Calculated properties

| crystal | space group | measured | theory | μ_spin(Fe) [μB] |
|---|---|---|---|---|
| calcite-type FeBO3 | R-3c | ordered moment = 4.7 μB (for Fe, 77 K) | AM05 | 3.63 |